{"compound": "ordered HgSe0.25Te0.75", "space_group": "P3m1", "method": "DFT-PBEsol", "volume of the unit cell [Å³]": 264.6, "number of atoms in the cell": 8}
{"compound": "Nb5Pt intermetallic", "space_group": "Cmmm", "method": "DFT-r2SCAN", "unit cell volume [Å³]": 208.9, "number of formula units Z": 2}
{"compound": "Re2RuOs intermetallic", "space_group": "P-6m2", "method": "DFT-r2SCAN", "unit-cell volume [Å³]": 56.76, "number of formula units Z": 1}
{"compound": "KLaZr2O6", "space_group": "P4/mmm", "method": "DFT-PBEsol", "volume of the unit cell [Å³]": 138.7, "number of formula units Z": 1, "volume per atom [Å³]": 13.87}
{"compound": "BeV2O6", "space_group": "C222", "method": "DFT-PBE", "conventional cell volume (18 atoms) [Å³]": 223.7}
{"compound": "lithium copper oxide (LiCuO2)", "space_group": "Pmmn", "method": "r²SCAN+U+rVV10", "volume of the unit cell (Z = 2) [Å³]": 74.48}
{"compound": "Pd3Te2", "space_group": "Ibam", "method": "PET-OMat-S (machine-learned potential)", "cell volume V [Å³]": 406.2, "number of formula units Z": 4, "volume per atom [Å³]": 20.31}
{"compound": "potassium yttrium niobium oxide (K3YNb2O8)", "space_group": "P-3m1", "method": "DFT-PBEsol", "volume of the conventional unit cell [Å³]": 243.2, "number of atoms in the cell": 14, "volume per atom [Å³]": 17.37}